formula & symmetry & theory & cell volume V (12 atoms) [Å³] \\
\hline
Al$_{3}$P$_{2}$Sb & I$\bar{4}$m2 & DFT-LDA & 270.3 \\